CHGNet 0.3.0 (machine-learned potential) run on molybdenum digermanide (#180) finished: unit cell volume (9 atoms) = 138.8 Å³
r²SCAN run on Ga2Al2N3As (#156) finished: unit cell volume = 106.0 Å³, number of formula units Z = 1, volume per atom = 13.25 Å³
r²SCAN run on RhIr3ZnB3 (#47) finished: conventional cell volume (16 atoms) = 182.2 Å³, volume per atom = 11.39 Å³
GGA-PBEsol run on Sr2ZnN2 (I4/mmm) finished: unit cell volume = 186.1 Å³, number of atoms in the cell = 10, volume per atom = 18.61 Å³
Stillinger-Weber (force field) run on Zn5Se4Te (P3m1) finished: volume of the unit cell = 480.4 Å³, number of formula units Z = 2
SevenNet-l3i5 (machine-learned potential) run on Zr3TiO8 (P4/mmm) finished: unit cell volume (12 atoms) = 130.9 Å³, volume per atom = 10.91 Å³
r²SCAN+rVV10 run on Cd3I5 (#156) finished: cell volume V = 578.2 Å³, number of atoms in the cell = 16, volume per atom = 36.14 Å³
r²SCAN run on PdCu4Cd4In (R3m) finished: unit cell volume (hexagonal axes) = 483.3 Å³, number of formula units Z = 3
GGA-PBEsol run on KSrSb (F-43m) finished: conventional cell volume = 493.1 Å³, number of atoms in the cell = 12
r²SCAN run on SrIr2Al10 (#63) finished: unit cell volume = 859.6 Å³, number of atoms in the cell = 52
r²SCAN+D3(BJ) run on 1T-niobium ditelluride (#164) finished: unit cell volume = 80.71 Å³, number of formula units Z = 1
r²SCAN run on Ba3PdIn (C2/m) finished: unit cell volume (20 atoms) = 823.4 Å³
SevenNet-0+D3(BJ) (machine-learned potential) run on BaSn2O3 (Imma) (remark: doubtful: it relaxed to a cell whose proportions differ from the given one's by over 8%) finished: cell volume V = 545.4 Å³, number of atoms in the cell = 24, volume per atom = 22.73 Å³
SevenNet-l3i5+D3(BJ) (machine-learned potential) run on CsCuIrCl6 (#149) finished: volume of the conventional unit cell (9 atoms) = 256.9 Å³
GGA-PBE run on NaLiS2 (#194) finished: conventional cell volume = 156.3 Å³, number of atoms in the cell = 8, volume per atom = 19.54 Å³
BEEF-vdW run on Ga3B2As5 (#44) finished: unit cell volume (Z = 2) = 392.6 Å³
HSE run on Ag2GaAlTe4 (I-4) finished: volume of the unit cell = 493.4 Å³, number of formula units Z = 2, volume per atom = 30.84 Å³
r²SCAN run on ZnWMoO7 (#11) finished: unit-cell volume (Z = 2) = 240.4 Å³
GGA-PBE run on ErCo9Cd2 (R-3m) finished: unit cell volume (hexagonal axes) = 494.3 Å³, number of atoms in the cell = 36
r²SCAN run on Ag3Ga5 (#44) finished: cell volume V = 285.0 Å³, number of atoms in the cell = 16
GGA-PBEsol run on ZrAuIn (#216) finished: cell volume (12 atoms) = 264.4 Å³
PBE+U run on cadmium selenate (#63) finished: cell volume V = 350.9 Å³, number of formula units Z = 4
GGA-PBEsol run on CoAgAl6 (#160) finished: cell volume (hexagonal axes, Z = 3) = 366.3 Å³
BEEF-vdW run on SrCa2Pd (#63) finished: unit cell volume (16 atoms) = 555.7 Å³